DFT results

trigonal CsTbSnI₆ (space group P312) was studied in HSE (remark: 4f levels left out), where its calculated band-gap energy equals 3.4 eV.
Within HSE, tetragonal SrRh₄P₃ (space group P4/mmm) is found to have a calculated band-gap energy of 0.0 eV.